Simulation summary

La3CuO (space group Pnma)
functional: r2SCAN
unit-cell volume (20 atoms): 488.8 Å³

ordered Mg<sub>2</sub>SeI<sub>1.5</sub>Br<sub>0.5</sub> (space group Cm)
functional: PET-OMAD-S+D3(BJ) (machine-learned potential)
unit cell volume (20 atoms): 505.0 Å³
volume per atom: 25.25 Å³

CsNiBr<sub>3</sub> (space group P6<sub>3</sub>/mmc)
functional: r2SCAN
unit cell volume (10 atoms): 311.5 Å³
volume per atom: 31.15 Å³

ordered Ga<sub>0.5</sub>Al<sub>0.5</sub>Sb (space group Cm)
functional: PBEsol
unit cell volume (8 atoms): 182.3 Å³